DFT results

SevenNet-l3i5 (machine-learned potential) gives FeCoNi2B4 (space group Pm, monoclinic) a volume of the conventional unit cell of 64.09 Å³ and a number of atoms in the cell of 8.
r2SCAN meta-GGA gives scandium orthophosphate (space group P63mc, hexagonal) a volume of the conventional unit cell of 260.3 Å³, a number of atoms in the cell of 12 and a volume per atom of 21.69 Å³.
r2SCAN meta-GGA predicts that double perovskite strontium aluminum tantalate has a volume of the conventional unit cell (40 atoms) of 472.4 Å³.
rigid-ion Morse (force field) gives normal spinel zinc orthostannate a volume of the conventional unit cell (56 atoms) of 629.4 Å³ and a volume per atom of 11.24 Å³.
r2SCAN+rVV10 gives Ag3PtSbTe4 (space group P63/mmc, hexagonal) a volume of the conventional unit cell (Z = 2) of 470.2 Å³.
r2SCANh predicts that La6IrO12 (space group R-3, rhombohedral) has a volume of the conventional unit cell (hexagonal axes, 57 atoms) of 909.0 Å³.
rev-vdW-DF2 gives Al2TeSe (space group R3m) a volume of the conventional unit cell (hexagonal axes) of 339.3 Å³ and a number of formula units Z of 3.
DFT (PBEsol) predicts that RbY3Pt8 (space group R3m, rhombohedral) has a volume of the conventional unit cell (hexagonal axes, 36 atoms) of 671.0 Å³ and a volume per atom of 18.64 Å³.
BEEF-vdW gives oxygen (space group Cmme, orthorhombic) a volume of the conventional unit cell (8 atoms) of 106.8 Å³ and a volume per atom of 13.35 Å³.
r2SCAN meta-GGA gives CuV2O6 (space group P-1) a volume of the conventional unit cell (Z = 1) of 110.4 Å³.
r2SCAN+U predicts that barium tungstate (space group P21/c, monoclinic) has a volume of the conventional unit cell (Z = 8) of 713.8 Å³.
PET-OMat-S (machine-learned potential) gives SrCdSn2P4 (space group I-4, tetragonal) a volume of the conventional unit cell of 462.0 Å³ and a number of atoms in the cell of 16.
PET-OMat-S (machine-learned potential) gives AlGa2N3 (space group Imm2, orthorhombic) a volume of the conventional unit cell (12 atoms) of 136.5 Å³ and a volume per atom of 11.37 Å³.
BLYP predicts that Rb2MnCl4Br2 (space group I4/mmm, tetragonal) has a volume of the conventional unit cell (18 atoms) of 551.5 Å³.
r2SCAN+D3(BJ) gives Mo3SSe5 (space group Cm, monoclinic) a volume of the conventional unit cell (Z = 2) of 360.7 Å³.
PET-OMAD-S (machine-learned potential) predicts that CuZn2Si (space group Pmm2, orthorhombic) has a volume of the conventional unit cell of 53.49 Å³ and a number of atoms in the cell of 4.
r2SCAN+rVV10 predicts that InGaSb4 (space group R3m, rhombohedral) has a volume of the conventional unit cell (hexagonal axes) of 562.0 Å³ and a number of formula units Z of 3.
DFT (PBEsol) predicts that CdZn3Hg2S5Se (space group Cm, monoclinic) has a volume of the conventional unit cell of 538.8 Å³ and a number of formula units Z of 2.
SevenNet-0 (machine-learned potential) predicts that HfZrO4 (space group Cmmm) has a volume of the conventional unit cell (12 atoms) of 156.4 Å³ and a volume per atom of 13.03 Å³.
r2SCAN+U predicts that MgAu2O4 (space group I41/amd) has a volume of the conventional unit cell (Z = 4) of 404.9 Å³ and a volume per atom of 14.46 Å³.
r2SCAN+D3(BJ)-ATM predicts that SrCl4 (space group P-1, triclinic) has a volume of the conventional unit cell of 284.7 Å³ and a number of atoms in the cell of 10.
r2SCAN meta-GGA gives Ir3Rh (space group Pm-3m, cubic) a volume of the conventional unit cell of 56.27 Å³ and a number of atoms in the cell of 4.
DFT (PBE) gives La2ScRh3 (space group R-3m) a volume of the conventional unit cell (hexagonal axes, Z = 3) of 373.9 Å³.
r2SCAN meta-GGA predicts that MnMoN2 (space group P63/mmc, hexagonal) has a volume of the conventional unit cell of 79.84 Å³ and a number of atoms in the cell of 8.